Computed values

We ran PBEsol on intermetallic Y5PdCu4 in P4/mmm, #123 and found that its unit cell volume (10 atoms) is 202.3 Å³ and its volume per atom is 20.23 Å³. We ran r²SCAN on Zr2Si2AsSe in P4mm, #99 and found that its unit cell volume is 109.9 Å³, its number of formula units Z is 1 and its volume per atom is 18.31 Å³. When chi-WCo3 is calculated with PET-OMat-S (machine-learned potential), the unit cell volume (8 atoms) is 92.18 Å³. When Mn2IrO4 in Cmmm is calculated with vdW-DF-cx, the unit cell volume (14 atoms) is 153.3 Å³. We ran PET-OMAD-S (machine-learned potential) on titanium nitride (TiN) and found that its unit cell volume is 74.24 Å³ and its number of atoms in the cell is 8. When MoRuGe4 in P21/m is calculated with PET-OMAD-S (machine-learned potential), the unit cell volume (Z = 2) is 184.0 Å³. We ran SG4 on BeCuAgGeS4 in I-4, #82 and found that its unit cell volume is 286.7 Å³ and its number of atoms in the cell is 16. We ran PBE on HfV2GeSi in Pbcm, #57 and found that its unit cell volume (Z = 4) is 307.4 Å³. When HfGeO4 in I41/a is calculated with HSEsol, the unit cell volume is 241.9 Å³ and the number of formula units Z is 4. When CsFe2SiAs in I4mm, #107 is calculated with PBEsol, the unit cell volume (Z = 2) is 207.9 Å³. When rubidium indium phosphide (RbInP) in C2/m, #12 is calculated with PBEsol, the unit cell volume is 337.3 Å³, the number of formula units Z is 4 and the volume per atom is 28.11 Å³. We ran r2SCAN+U on lithium aluminum chromium oxide (Li9Al13Cr6O30) in P-1, #2 and found that its unit cell volume (Z = 1) is 515.0 Å³ and its volume per atom is 8.880 Å³. We ran r2SCAN+rVV10 on Y5Bi4P in I4/m and found that its unit cell volume is 588.2 Å³, its number of atoms in the cell is 20 and its volume per atom is 29.41 Å³. We ran LDA on RbTiSSe in Pmm2, #25 and found that its unit cell volume is 118.5 Å³ and its number of atoms in the cell is 4. When manganese mercury carbide (Mn2HgC) in R-3m, #166 is calculated with r²SCAN, the unit cell volume (hexagonal axes, 12 atoms) is 155.5 Å³ and the volume per atom is 12.96 Å³. When intermetallic CoAg in P6_3/mmc, #194 is calculated with PBEsol, the unit cell volume is 55.04 Å³ and the number of formula units Z is 2. We ran r²SCAN on BeAl2SiN4 in Pc, #7 and found that its unit cell volume (16 atoms) is 149.6 Å³. When intermetallic NbNi5Ga4 in P-3m1, #164 is calculated with r²SCAN, the unit cell volume is 250.4 Å³, the number of atoms in the cell is 20 and the volume per atom is 12.52 Å³. We ran r²SCAN on Sr5V6O18 in Cmmm and found that its unit cell volume (58 atoms) is 660.6 Å³. When niobium nitride (Nb2N3) in Pnma, #62 is calculated with r²SCAN, the unit cell volume (Z = 4) is 199.8 Å³. We ran r²SCAN on intermetallic Sc3Rh2In in P4/mmm, #123 and found that its unit cell volume (6 atoms) is 111.7 Å³. When Ni3Al in I4/mmm is calculated with HSE06, the unit cell volume (8 atoms) is 87.98 Å³ and the volume per atom is 11.00 Å³. When intermetallic AgIn2 in Fm-3m, #225 is calculated with r²SCAN, the unit cell volume is 289.9 Å³ and the number of atoms in the cell is 12. When Pt4Au in C2/m is calculated with PET-OMat-S (machine-learned potential), the unit cell volume is 160.0 Å³, the number of atoms in the cell is 10 and the volume per atom is 16.00 Å³. We ran optPBE-vdW on manganese calcium selenide (MnCaSe2) in R-3m, #166 (remark: not the ground state) and found that its unit cell volume (hexagonal axes, Z = 3) is 280.7 Å³. We ran LDA on Li4Ga4S3Se5 in P3m1 and found that its unit cell volume is 322.5 Å³, its number of formula units Z is 1 and its volume per atom is 20.15 Å³. When strontium lutetium oxide (Sr3Lu4O9) in R32, #155 is calculated with r²SCAN, the unit cell volume (hexagonal axes) is 734.9 Å³ and the number of atoms in the cell is 48. We ran PBEsol on Lu6SeS12 in R-3, #148 and found that its unit cell volume (hexagonal axes) is 1223 Å³ and its number of atoms in the cell is 57. We ran r2SCAN+rVV10+SOC on FrCsAgScCl6 in F-43m, #216 and found that its unit cell volume is 1127 Å³ and its number of atoms in the cell is 40. When intermetallic Cu2NiBi in Fm-3m, #225 is calculated with r2SCAN+rVV10, the unit cell volume (Z = 4) is 238.0 Å³ and the volume per atom is 14.87 Å³. When VPtSe2Te2 in P-3m1, #164 is calculated with rVV10, the unit cell volume (6 atoms) is 145.7 Å³ and the volume per atom is 24.28 Å³. We ran PBEsol on B11 TiAu and found that its unit cell volume is 65.71 Å³ and its number of atoms in the cell is 4.